First-principles data

r2SCAN with HSE06 band edges run on rhombohedral O6ScY3 (R-3, rhombohedral), substitutional zirconium impurity at the scandium site, Wyckoff site 3b, x = 0, y = 0, z = 0.5 finished: emission width at 300 K (hole capture at charge 0) = 0.74 eV
r2SCAN with HSE06 band edges run on WO3 (Pbcn), S on O's site, site 8d at 0.22 0.49 0.01 (remark: further charges may be stable) finished: emission width at 300 K (hole capture at charge 0) = 0.63 eV
r2SCAN with HSE06 band edges run on orthorhombic Lu2O6W (P212121, orthorhombic), substitutional magnesium impurity at the lutetium site, crystallographic site 4a located at 0.01, 0.1, 0.47 finished: emission width at 300 K (electron capture at charge 0) = 0.73 eV
r2SCAN with HSE06 band edges run on fergusonite lutetium orthotantalate (C2/c, monoclinic), tantalum-on-lutetium antisite finished: emission width at 300 K (hole capture at charge +1) = 0.64 eV
r2SCAN+rVV10 with HSE06 band edges run on monoclinic CdMg2Se3 (Cc, monoclinic), substitutional lithium impurity at the magnesium site, crystallographic site 4a located at 0, 0.08, 0 finished: emission width at 300 K (electron capture at charge 0) = 0.45 eV
r2SCAN+rVV10 with HSE06 band edges run on CuAu-ordered InAlAs2 (P-4m2), As on In's site (remark: further charges may be stable) finished: emission width at 300 K (electron capture at charge +1) = 0.24 eV
HSE06 hybrid DFT run on alpha-trisilicon tetranitride (P31c, trigonal), substitutional arsenic impurity at the nitrogen site, 6c (0.0, 0.69, 0.04) (remark: further charges may be stable) finished: emission width at 300 K (electron capture at charge +1) = 0.63 eV
r2SCAN with HSE06 band edges run on tetragonal Al2MoO6 (P42/mnm, tetragonal), substitutional niobium impurity at the molybdenum site (remark: further charges may be stable) finished: emission width at 300 K (electron capture at charge 0) = 0.60 eV